Calculations on CaY2Pd (space group P4/mmm, #123) with r²SCAN yield an unscreened plasma energy of the conduction electrons of 3.94 eV, a minimum unscreened ħω_p over polarizations of 3.68 eV, a lowest-energy plasmon of 6.05 eV, a plasmonic FOM (−Re ε/Im ε) at 633 nm of 0.57, an absorptance averaged over the solar spectrum in the opaque limit of 40 % and a daylight transmittance of a 10 nm film of 42 %.
Calculations on germanium ditelluride (GeTe2) (space group I-42d, #122) with r2SCAN+rVV10 yield a mean linear thermal expansivity at 1000 K of 9.9 10⁻⁶/K and a mean linear thermal expansivity at 1300 K of 9.9 10⁻⁶/K.
With r²SCAN, we obtain for YRu2Ge2B (space group P4/mmm, #123) a number of electrons in occupied 4p states per Ge atom of 2.8, a mean energy of the filled germanium 4p states measured from the Fermi level of -4.20 eV, a number of electrons in occupied 2p states per B atom of 2.3 and a mean energy of the filled boron 2p states measured from the Fermi level of -4.70 eV.
Calculations on V2MnCoIr2Ga2 (space group P-4m2, #115) with r²SCAN yield a reflection dip wavelength λ_dip of 630 nm and a reflectivity at the dip of 47 %.
Calculations on Fm-3m ThO2(110) on R-3c AlF3(10-14) with r2SCAN+rVV10 yield an ideal work of separation of 0.955 J/m², a closest atomic contact across the interface of 1.76 angstrom and an interface dipole potential of -3.09 eV.
With GGA-PBEsol, we obtain for a neutral Ag vacancy in K3Ag2F7 (space group Ccce) (24-atom cell, from the pure elements) an E_form of 1.82 eV.
Calculations on the (10-12) facet of ScHfFe4 (space group P6_3mc, #186) with r²SCAN yield a surface energy of 2.40 J/m².
With r2SCAN+rVV10, we obtain for P4/nmm LaOCl(001) on P41212 SiO2(100) a closest atomic contact across the interface of 2.06 angstrom.
With r2SCAN + spin-orbit coupling, we obtain for SnP4 (space group P2_1/c, #14) (remark: The undoped crystal's own electrons and holes change the coefficient by 10 μV/K or more up to 10²⁰ per cm³ at 300 K, up to 10²⁰ at 600 K and up to 10²¹ at 900 K, and the second set's often at heavier doping and lower temperature too. Those values, of which some even have their sign reversed, hang on the overlap, and on giving electrons and holes the same relaxation time. r2SCAN can close a real gap. HSE06 gives these bands no gap) a σ/τ at zero doping and T = 300 K of 38 ×10¹⁸ per Ω m s, a σ/τ at zero doping and T = 600 K of 46 ×10¹⁸ per Ω m s and a σ/τ at zero doping and T = 900 K of 56 ×10¹⁸ per Ω m s.
Calculations on HfSi5N8 (space group I-4) with vdW-DF3-opt2 yield an electron band mass of 0.82 m_e.
With r²SCAN, we obtain for Sc2Pd (space group Pnma) a reflectivity at 450 nm of 40 %, a reflectivity at 550 nm of 47 %, a reflectivity at 633 nm of 53 % and a reflectivity at 650 nm of 54 %.
Calculations on Ni4IrPd3 (space group I4/mmm, #139) with r²SCAN yield a formation enthalpy of 0.06 eV per atom.
With HSE, we obtain for the Ti(Ga)-V(Ga) associate in β-gallium sesquioxide (space group C2/m, #12) (remark: the host may rearrange around v_Ga(-2); v_Ga can rearrange into a lower defect) a pairing energy (energy released on pairing) for Fermi level in the middle of the gap of 1.62 eV.
With PET-MAD-S 1.6 (machine-learned potential), we obtain for the (110) facet of NbVRu2 (space group P4/mmm, #123) (4.1 Å thin film) a surface energy of 2.71 J/m².
Calculations on La3Ru2Si4 (space group C2/m, #12) with r²SCAN yield a number of electrons in occupied 3p states per Si atom of 2.7 and a mean energy of the filled silicon 3p states measured from the Fermi level of -2.75 eV.
With r²SCAN, we obtain for AcSc(BO3)2 (space group R-3, #148) a stiffness coefficient c15 of -21.3 GPa.
Calculations on Zr3C2N (space group I4/mmm, #139) with r²SCAN yield an average Bader charge of Zr of 2.02 e, an average Bader charge of C of -2.08 e and an average Bader charge of N of -1.90 e.
With Meep, on r2SCAN, we obtain for GdY2Ni9 (space group R-3m, #166) an extinction ratio of the wire grid at 365 nm of 26.1 dB and a wire-grid transmission for the passed polarisation at 365 nm of 67 %.
With HSE, we obtain for the (010) surface of Fe5Ni (space group C2/m) (14.6 Å film) (remark: not the ground state) a density of electronic states g(E) within roughly 0.2 eV on either side of the Fermi level of 0.328 states/eV per atom, a spin polarization near the Fermi level of -34.77 % and a maximum spin magnetic moment on a single atom of 3.271 μ_B.
With r²SCAN, we obtain for Cd3SnSeTe3 (space group P4/mmm, #123) a lowest zone-center optical phonon frequency (negative if imaginary) of -49.61 1/cm.
Calculations on BaSI (space group C2/m) with diffusion Monte Carlo on cohesion (with LDA's fixed nodes) yield an E_coh (DMC) of 3.95 eV per atom.
With r²SCAN, we obtain for Ba3WInP4 (space group P21/c) a volume of 33.0 Å3/atom.
With r2SCAN+rVV10, we obtain for the orthorhombic Ir3Si4 (100)/cubic ScAl3 (100) interface an ideal work of separation of 2.94 J/m², a closest atomic contact across the interface of 2.36 angstrom and a work function of Ir3Si4 minus that of ScAl3 of 0.481 eV.
Calculations on Ca2Au3Ga6 (space group P-62m, #189) with r²SCAN yield a worst-axis resistivity scaling figure of merit ρ_0 × λ of 29.4 ×10⁻¹⁶ Ω m².